Computed values

Within PBEsol, Pd5Ag3Pt2Nb2 (No. 8) is found to have a unit cell volume (24 atoms) of 370.4 Å³. Na3PaGe2Se6 (C2/m) was studied in r2SCAN+rVV10, where its unit-cell volume (Z = 2) equals 586.6 Å³.